Calculated properties

r2SCAN predicts that Fe6AlGe (space group #123) has a S_vib(50 K) of 9.6 J/(mol K), a S_vib(100 K) of 50.4 J/(mol K), a S_vib(200 K) of 142.4 J/(mol K), a S_vib(298 K) of 210.4 J/(mol K), a S_vib(600 K) of 343.2 J/(mol K) and a S_vib(1000 K) of 443.2 J/(mol K).
r2SCAN+U gives LaCoTeO6 (space group #149) a S_vib(50 K) of 11.7 J/(mol K), a S_vib(100 K) of 40.5 J/(mol K), a S_vib(200 K) of 102.6 J/(mol K), a S_vib(298 K) of 160.2 J/(mol K), a S_vib(600 K) of 291.6 J/(mol K) and a S_vib(1000 K) of 399.6 J/(mol K).
r2SCAN gives Cu3PSe3S (space group #8) a S_vib(50 K) of 36.0 J/(mol K), a S_vib(100 K) of 100.0 J/(mol K), a S_vib(200 K) of 203.2 J/(mol K), a S_vib(298 K) of 274.4 J/(mol K), a S_vib(600 K) of 408.0 J/(mol K) and a S_vib(1000 K) of 508.8 J/(mol K).
r2SCAN+U gives CoBO3 (space group #167) a S_vib(50 K) of 0.5 J/(mol K), a S_vib(100 K) of 5.0 J/(mol K), a S_vib(200 K) of 25.5 J/(mol K), a S_vib(298 K) of 49.0 J/(mol K), a S_vib(600 K) of 110.0 J/(mol K) and a S_vib(1000 K) of 166.0 J/(mol K).
r2SCAN gives HfNF (space group #14) a S_vib(50 K) of 4.5 J/(mol K), a S_vib(100 K) of 17.4 J/(mol K), a S_vib(200 K) of 43.5 J/(mol K), a S_vib(298 K) of 64.8 J/(mol K), a S_vib(600 K) of 110.1 J/(mol K) and a S_vib(1000 K) of 146.7 J/(mol K).
r2SCAN predicts that fluorite-type PtSn2 has a S_vib(50 K) of 20.1 J/(mol K), a S_vib(100 K) of 54.0 J/(mol K), a S_vib(200 K) of 99.9 J/(mol K), a S_vib(298 K) of 128.7 J/(mol K), a S_vib(600 K) of 180.3 J/(mol K) and a S_vib(1000 K) of 218.1 J/(mol K).
r2SCAN+rVV10 predicts that CaCuVTe3 (space group #11) has a S_vib(50 K) of 37.8 J/(mol K), a S_vib(100 K) of 100.8 J/(mol K), a S_vib(200 K) of 190.2 J/(mol K), a S_vib(298 K) of 246.6 J/(mol K), a S_vib(600 K) of 349.8 J/(mol K) and a S_vib(1000 K) of 425.4 J/(mol K).
r2SCAN gives Zn2ZrF8 (space group #12) a S_vib(50 K) of 24 J/(mol K), a S_vib(100 K) of 82 J/(mol K), a S_vib(200 K) of 196 J/(mol K), a S_vib(298 K) of 283 J/(mol K), a S_vib(600 K) of 459 J/(mol K) and a S_vib(1000 K) of 595 J/(mol K).
r2SCAN predicts that LaBiV2O8 (space group #119) has a S_vib(50 K) of 31 J/(mol K), a S_vib(100 K) of 89 J/(mol K), a S_vib(200 K) of 197 J/(mol K), a S_vib(298 K) of 281 J/(mol K), a S_vib(600 K) of 458 J/(mol K) and a S_vib(1000 K) of 604 J/(mol K).
r2SCAN+rVV10 predicts that ordered Hg0.5Cd0.5Te (space group #115) has a S_vib(50 K) of 26.6 J/(mol K), a S_vib(100 K) of 51.4 J/(mol K), a S_vib(200 K) of 82.8 J/(mol K), a S_vib(298 K) of 102.2 J/(mol K), a S_vib(600 K) of 136.6 J/(mol K) and a S_vib(1000 K) of 162.0 J/(mol K).
As measured, CdS (P63mc) has a standard entropy of 69.04 J/(mol K) (298 K). r2SCAN predicts that cubic cadmium sulfide (CdS) (space group #216) has a S_vib(50 K) of 12.8 J/(mol K), a S_vib(100 K) of 29.2 J/(mol K), a S_vib(200 K) of 55.0 J/(mol K), a S_vib(298 K) of 72.8 J/(mol K), a S_vib(600 K) of 106.2 J/(mol K) and a S_vib(1000 K) of 131.4 J/(mol K).
r2SCAN+rVV10 predicts that PtSnSe4 (space group #10) has a S_vib(50 K) of 24.6 J/(mol K), a S_vib(100 K) of 74.4 J/(mol K), a S_vib(200 K) of 156.6 J/(mol K), a S_vib(298 K) of 211.8 J/(mol K), a S_vib(600 K) of 313.8 J/(mol K) and a S_vib(1000 K) of 389.4 J/(mol K).
r2SCAN+U gives Zn2MnO4 (space group P4322) a S_vib(50 K) of 5.6 J/(mol K), a S_vib(100 K) of 27.3 J/(mol K), a S_vib(200 K) of 79.1 J/(mol K), a S_vib(298 K) of 126.0 J/(mol K), a S_vib(600 K) of 230.3 J/(mol K) and a S_vib(1000 K) of 315.7 J/(mol K).
r2SCAN+rVV10 predicts that AsO2 (arsenic dioxide) (space group #62) has a S_vib(50 K) of 5.7 J/(mol K), a S_vib(100 K) of 17.7 J/(mol K), a S_vib(200 K) of 41.4 J/(mol K), a S_vib(298 K) of 60.6 J/(mol K), a S_vib(600 K) of 103.8 J/(mol K) and a S_vib(1000 K) of 139.5 J/(mol K).
r2SCAN gives ordered Ba0.5Sr0.5ZnF4 (space group #82) a S_vib(50 K) of 21.6 J/(mol K), a S_vib(100 K) of 62.4 J/(mol K), a S_vib(200 K) of 131.4 J/(mol K), a S_vib(298 K) of 181.8 J/(mol K), a S_vib(600 K) of 279.6 J/(mol K) and a S_vib(1000 K) of 354.6 J/(mol K).
r2SCAN gives Zn4InGaO7 (space group P63/mmc) a S_vib(50 K) of 18 J/(mol K), a S_vib(100 K) of 68 J/(mol K), a S_vib(200 K) of 176 J/(mol K), a S_vib(298 K) of 268 J/(mol K), a S_vib(600 K) of 465 J/(mol K) and a S_vib(1000 K) of 625 J/(mol K).
r2SCAN predicts that Ca2ZnMoO6 (space group #14) has a S_vib(50 K) of 10 J/(mol K), a S_vib(100 K) of 47 J/(mol K), a S_vib(200 K) of 131 J/(mol K), a S_vib(298 K) of 203 J/(mol K), a S_vib(600 K) of 356 J/(mol K) and a S_vib(1000 K) of 478 J/(mol K).
r2SCAN+rVV10 gives Mg2Al2Se3S2 (space group #164) a S_vib(50 K) of 21.6 J/(mol K), a S_vib(100 K) of 77.4 J/(mol K), a S_vib(200 K) of 180.0 J/(mol K), a S_vib(298 K) of 255.6 J/(mol K), a S_vib(600 K) of 403.2 J/(mol K) and a S_vib(1000 K) of 515.7 J/(mol K).
r2SCAN gives Cu2ZnSiSe4 (space group Pmn21) a S_vib(50 K) of 36.0 J/(mol K), a S_vib(100 K) of 101.6 J/(mol K), a S_vib(200 K) of 206.4 J/(mol K), a S_vib(298 K) of 277.6 J/(mol K), a S_vib(600 K) of 412.0 J/(mol K) and a S_vib(1000 K) of 512.8 J/(mol K).
r2SCAN+U gives Ca2YMoO6 (space group #14) a S_vib(50 K) of 11 J/(mol K), a S_vib(100 K) of 49 J/(mol K), a S_vib(200 K) of 136 J/(mol K), a S_vib(298 K) of 209 J/(mol K), a S_vib(600 K) of 363 J/(mol K) and a S_vib(1000 K) of 485 J/(mol K).
r2SCAN predicts that BaZnSi3O8 (space group #2) has a S_vib(50 K) of 25 J/(mol K), a S_vib(100 K) of 73 J/(mol K), a S_vib(200 K) of 165 J/(mol K), a S_vib(298 K) of 242 J/(mol K), a S_vib(600 K) of 419 J/(mol K) and a S_vib(1000 K) of 569 J/(mol K).
r2SCAN+U gives SrMnSi2O6 (space group C2/c) a S_vib(50 K) of 10 J/(mol K), a S_vib(100 K) of 41 J/(mol K), a S_vib(200 K) of 111 J/(mol K), a S_vib(298 K) of 173 J/(mol K), a S_vib(600 K) of 312 J/(mol K) and a S_vib(1000 K) of 430 J/(mol K).
r2SCAN+rVV10 predicts that ordered Sr3SbAs0.5P0.5 (space group #14) has a S_vib(50 K) of 40.5 J/(mol K), a S_vib(100 K) of 97.0 J/(mol K), a S_vib(200 K) of 172.0 J/(mol K), a S_vib(298 K) of 219.5 J/(mol K), a S_vib(600 K) of 305.5 J/(mol K) and a S_vib(1000 K) of 369.0 J/(mol K).
r2SCAN+U predicts that Ba3Fe2SnO9 (space group #164) has a S_vib(50 K) of 24 J/(mol K), a S_vib(100 K) of 93 J/(mol K), a S_vib(200 K) of 242 J/(mol K), a S_vib(298 K) of 362 J/(mol K), a S_vib(600 K) of 602 J/(mol K) and a S_vib(1000 K) of 788 J/(mol K).
r2SCAN predicts that ZrB12 (zirconium dodecaboride) (space group #225) has a S_vib(50 K) of 4 J/(mol K), a S_vib(100 K) of 18 J/(mol K), a S_vib(200 K) of 64 J/(mol K), a S_vib(298 K) of 116 J/(mol K), a S_vib(600 K) of 268 J/(mol K) and a S_vib(1000 K) of 412 J/(mol K).
As measured, BaSi2O5 (Pnma) has a standard entropy of 36.6 cal/(mol K) (298 K). r2SCAN predicts that sanbornite (barium disilicate) (BaSi2O5) has a S_vib(50 K) of 20.0 J/(mol K), a S_vib(100 K) of 51.2 J/(mol K), a S_vib(200 K) of 108.0 J/(mol K), a S_vib(298 K) of 154.4 J/(mol K), a S_vib(600 K) of 262.4 J/(mol K) and a S_vib(1000 K) of 355.2 J/(mol K).
r2SCAN predicts that ZnIrF6 (space group #148) has a S_vib(50 K) of 18.4 J/(mol K), a S_vib(100 K) of 58.4 J/(mol K), a S_vib(200 K) of 137.6 J/(mol K), a S_vib(298 K) of 199.2 J/(mol K), a S_vib(600 K) of 325.6 J/(mol K) and a S_vib(1000 K) of 424.8 J/(mol K).
r2SCAN gives defect chalcopyrite HgAl2S4 a S_vib(50 K) of 29.4 J/(mol K), a S_vib(100 K) of 70.7 J/(mol K), a S_vib(200 K) of 144.2 J/(mol K), a S_vib(298 K) of 200.2 J/(mol K), a S_vib(600 K) of 312.9 J/(mol K) and a S_vib(1000 K) of 399.7 J/(mol K).
r2SCAN+rVV10 predicts that C8H9F8N4NiSb (space group #129) has a S_vib(50 K) of 56 J/(mol K), a S_vib(100 K) of 146 J/(mol K), a S_vib(200 K) of 310 J/(mol K), a S_vib(298 K) of 443 J/(mol K), a S_vib(600 K) of 766 J/(mol K) and a S_vib(1000 K) of 1073 J/(mol K).
r2SCAN+rVV10 gives Rb2P3 (space group #69) a S_vib(50 K) of 35.5 J/(mol K), a S_vib(100 K) of 83.0 J/(mol K), a S_vib(200 K) of 148.0 J/(mol K), a S_vib(298 K) of 192.0 J/(mol K), a S_vib(600 K) of 274.5 J/(mol K) and a S_vib(1000 K) of 337.5 J/(mol K).
r2SCAN gives YBO3 (yttrium borate) (space group #63) a S_vib(50 K) of 2.5 J/(mol K), a S_vib(100 K) of 13.0 J/(mol K), a S_vib(200 K) of 41.5 J/(mol K), a S_vib(298 K) of 68.5 J/(mol K), a S_vib(600 K) of 134.0 J/(mol K) and a S_vib(1000 K) of 192.0 J/(mol K).
r2SCAN gives TbNi2Ge2 (space group #139) a S_vib(50 K) of 19.5 J/(mol K), a S_vib(100 K) of 61.0 J/(mol K), a S_vib(200 K) of 128.0 J/(mol K), a S_vib(298 K) of 173.5 J/(mol K), a S_vib(600 K) of 258.0 J/(mol K) and a S_vib(1000 K) of 321.5 J/(mol K).